Calculated properties

LiRhF4 in P2/c | DFT (r2SCAN) | conventional cell volume: 130.6 Å³ | number of formula units Z: 2
Pb2SiC in P-6m2 | rev-vdW-DF2 | unit-cell volume (Z = 1): 109.7 Å³
Ce$_2$TiO$_6$ in P-3m1 | DFT (PBEsol) | unit cell volume (9 atoms): 106.0 Å³
Hf$_2$TiN$_3$ in I4/mmm | DFT (PBE) | volume of the conventional unit cell (Z = 2): 133.9 Å³
AgSbSe$_2$ in P3m1 | DFT (r2SCAN) | unit cell volume (Z = 1): 120.7 Å³
Y2Pt5Cu2Ga in P4/mbm | DFT (r2SCAN) | conventional cell volume: 331.4 Å³ | number of atoms in the cell: 20
AuAg in Pmmn | PET-OMat-S (machine-learned potential) | unit cell volume: 71.46 Å³ | number of atoms in the cell: 4 | volume per atom: 17.87 Å³
farringtonite Mg3(PO4)2 in P21/c | PBE+D3 | volume of the unit cell: 319.3 Å³ | number of atoms in the cell: 26 | volume per atom: 12.28 Å³
rocksalt LaSe in Fm-3m | DFT (r2SCAN) | unit-cell volume: 227.7 Å³ | number of atoms in the cell: 8
LiOH in P4/nmm | hybrid DFT (HSE06) | cell volume (Z = 2): 56.52 Å³
Rb$_2$ZrCl$_6$ in R-3 | DFT (PBEsol) | cell volume V (hexagonal axes, 27 atoms): 776.6 Å³
CuSc$_3$O$_6$ in C2/m | DFT (r2SCAN) | cell volume (80 atoms): 909.6 Å³
Zr$_3$Co$_4$Ge$_4$ in Immm | DFT (r2SCAN) | unit cell volume: 324.8 Å³ | number of atoms in the cell: 22 | volume per atom: 14.77 Å³
Cd$_6$S$_4$SeTe in P3m1 | Stillinger-Weber (force field) | unit cell volume: 319.9 Å³ | number of atoms in the cell: 12
BiCu$_3$Mg$_2$O$_6$ in C2/m | hybrid DFT (HSE06) | cell volume V: 301.0 Å³ | number of formula units Z: 2
NaSrInBr$_4$ in Imma | r2SCAN+rVV10 | unit-cell volume: 967.1 Å³ | number of formula units Z: 4